DFT results

Task: estimate the r2SCAN result for SmRh2Ge2 [I4/mmm].
Answer: unit cell volume 177.5 Å³ and number of atoms in the cell 10